Computed values

When Zr2Pt2GaAl (space group P-6m2) is calculated with PET-OMat-S (machine-learned potential), the volume of the unit cell is 104.2 Å³, the number of atoms in the cell is 6 and the volume per atom is 17.37 Å³. When tetragonal Cr2Rh3 (space group I4/mmm) is calculated with PBEsol, the volume of the unit cell (10 atoms) is 126.5 Å³. We ran r2SCAN on tetragonal V2MnIr2CuGa2 (space group P-4m2) and found that its volume of the unit cell is 107.8 Å³ and its number of formula units Z is 1. When tetragonal CoCu3 (space group I4/mmm) is calculated with PBEsol, the volume of the unit cell is 88.83 Å³ and the number of formula units Z is 2. When tetragonal RbNaCuBr4 (space group I-4m2) is calculated with r2SCAN, the volume of the unit cell is 510.4 Å³ and the number of formula units Z is 2. We ran PBEsol on orthorhombic TeSe (space group P212121) and found that its volume of the unit cell is 455.9 Å³ and its number of atoms in the cell is 16. We ran SCAN+rVV10 on Sc3TaO (space group Pm-3m) and found that its volume of the unit cell (5 atoms) is 84.98 Å³. We ran MACE-MPA-0 (machine-learned potential) on orthorhombic Co5GaC2 (space group Immm) (remark: not the ground state) and found that its volume of the unit cell is 149.8 Å³ and its number of atoms in the cell is 16. We ran r2SCAN on ferroelectric CsH2PO4 and found that its volume of the unit cell (Z = 2) is 234.7 Å³. We ran LDA on tetragonal LiNaO (space group P4/nmm) and found that its volume of the unit cell is 56.79 Å³ and its number of atoms in the cell is 6. We ran r2SCAN+rVV10 on hexagonal Zn13Al3 (space group P-6m2) and found that its volume of the unit cell is 233.1 Å³ and its number of atoms in the cell is 16. When La2RuAlO6 (space group P4/mmm) is calculated with CHGNet 0.3.0 (machine-learned potential), the volume of the unit cell is 119.2 Å³ and the number of formula units Z is 1. When hexagonal Cd2Bi (space group P63/mmc) is calculated with PBE, the volume of the unit cell is 162.6 Å³ and the number of atoms in the cell is 6. We ran MACE-MPA-0 (machine-learned potential) on orthorhombic Sr2Fe4GeP3 (space group Amm2) and found that its volume of the unit cell is 338.9 Å³, its number of formula units Z is 2 and its volume per atom is 16.95 Å³. We ran vdW-DF2 on orthorhombic SrPdAs (space group Cmcm) and found that its volume of the unit cell is 313.4 Å³, its number of atoms in the cell is 12 and its volume per atom is 26.11 Å³. We ran r2SCAN+U+rVV10 on monoclinic CrXeF6 (space group P21/c) and found that its volume of the unit cell is 521.3 Å³ and its number of atoms in the cell is 32. When orthorhombic MnNiP (space group Pnma) is calculated with LDA, the volume of the unit cell is 127.4 Å³ and the number of formula units Z is 4. We ran TPSS on orthorhombic Ti4AgAl3 (space group Pmmm) and found that its volume of the unit cell is 128.7 Å³, its number of formula units Z is 1 and its volume per atom is 16.09 Å³. We ran r2SCAN+rVV10 on L10 TiGa and found that its volume of the unit cell (2 atoms) is 30.58 Å³. When trigonal ZrNbSe2Te2 (space group P3m1) is calculated with rVV10, the volume of the unit cell is 161.6 Å³ and the number of formula units Z is 1. We ran RPBE on PbSe (space group F-43m) and found that its volume of the unit cell is 342.4 Å³, its number of atoms in the cell is 8 and its volume per atom is 42.80 Å³. We ran PBE on BaBi2 (space group P6/mmm) and found that its volume of the unit cell is 119.8 Å³ and its number of atoms in the cell is 3. We ran AM05 on orthorhombic Cu4TiTe2S2 (space group Fmm2) and found that its volume of the unit cell (36 atoms) is 719.1 Å³ and its volume per atom is 19.98 Å³. We ran PBEsol on CuAgSi4P6 (space group Cm) and found that its volume of the unit cell is 441.2 Å³ and its number of formula units Z is 2. We ran PET-OMAD-S (machine-learned potential) on SnSi3 (space group P3m1) and found that its volume of the unit cell is 92.99 Å³, its number of formula units Z is 1 and its volume per atom is 23.25 Å³. When tetragonal Al4BAs5 (space group I-4) is calculated with HSEsol, the volume of the unit cell is 408.2 Å³ and the number of formula units Z is 2. When tetragonal PbGe4Se2Te3 (space group I4mm) is calculated with PET-OMat-S (machine-learned potential), the volume of the unit cell is 571.1 Å³ and the number of atoms in the cell is 20. When scheelite-type BaMoO4 is calculated with HSEsol, the volume of the unit cell (Z = 4) is 389.3 Å³. We ran r2SCAN+rVV10 on La6OsI10 (space group P-1) and found that its volume of the unit cell (Z = 1) is 706.3 Å³ and its volume per atom is 41.55 Å³. When 3C-SiC (space group F-43m) is calculated with RPBE+D3, the volume of the unit cell is 84.07 Å³, the number of formula units Z is 4 and the volume per atom is 10.51 Å³. When monoclinic BaRhIn (space group P21/c) is calculated with r2SCAN, the volume of the unit cell is 353.4 Å³ and the number of atoms in the cell is 12. We ran PET-OMat-S (machine-learned potential) on hexagonal Mg3Sc3Au2 (space group P-62m) and found that its volume of the unit cell is 173.8 Å³ and its number of formula units Z is 1.